DFT results

Task: estimate the HSE06 result for a substitutional magnesium impurity at the hafnium site in monoclinic HfO2 (remark: the host may rearrange around Mg_Hf(+1)).
Answer: (+/0) thermodynamic transition level above the valence band edge 0.61 eV and (+/0) thermodynamic transition level below the conduction band edge 5.08 eV

Task: estimate the HSE06 result for selenium on the zinc site in Zn3In2Se6 (#146) (remark: further charges may be stable).
Answer: (2+/+) thermodynamic transition level above the valence band edge 0.09 eV, (2+/+) thermodynamic transition level below the conduction band edge 1.79 eV, (+/0) thermodynamic transition level above the valence band edge 0.38 eV, (+/0) thermodynamic transition level below the conduction band edge 1.51 eV, (0/2-) thermodynamic transition level above the valence band edge 1.62 eV and (0/2-) thermodynamic transition level below the conduction band edge 0.27 eV

Q: What does r²SCAN with HSE06 band edges give for germanium on the tin site in Ag2SnGeS4 (#31)?
A: The (0/2-) thermodynamic transition level above the valence band edge is 1.83 eV and the (0/2-) thermodynamic transition level below the conduction band edge is 0.36 eV.

Task: estimate the HSE06 result for Ba on Na's site in NaBaP3O9 (P212121).
Answer: (+/-) thermodynamic transition level above the valence band edge 5.34 eV and (+/-) thermodynamic transition level below the conduction band edge 2.11 eV

Task: estimate the r²SCAN with HSE06 band edges result for the nickel interstitial in Pb2ZrTiO6 (#160) (remark: further charges may be stable).
Answer: (4+/3+) thermodynamic transition level above the valence band edge 0.49 eV, (4+/3+) thermodynamic transition level below the conduction band edge 3.39 eV, (3+/2+) thermodynamic transition level above the valence band edge 1.13 eV, (3+/2+) thermodynamic transition level below the conduction band edge 2.75 eV, (2+/+) thermodynamic transition level above the valence band edge 2.15 eV and (2+/+) thermodynamic transition level below the conduction band edge 1.73 eV

Q: What does r²SCAN with HSE06 band edges give for N vacancy in MgCN2 (R-3m) (remark: further charges may be stable)?
A: The (+/0) thermodynamic transition level above the valence band edge is 3.96 eV and the (+/0) thermodynamic transition level below the conduction band edge is 1.13 eV.

Q: What does DD-RSH-CAM give for the hydrogen interstitial in Ba2B4Se13 (#14)?
A: The (+/-) thermodynamic transition level above the valence band edge is 1.17 eV and the (+/-) thermodynamic transition level below the conduction band edge is 1.54 eV.

Q: What does HSE06 give for the tungsten-yttrium pair (W_Hf–Y_Hf) in HfZrO4 (#7) (ordered alloy structure) (remark: some electrons of W_Hf–Y_Hf(-4) may be the host's own; some electrons of W_Hf–Y_Hf(-5) may be the host's own; W_Hf–Y_Hf(-5) may not be converged)?
A: The (4-/5-) thermodynamic transition level above the valence band edge is 5.43 eV and the (4-/5-) thermodynamic transition level below the conduction band edge is 0.15 eV.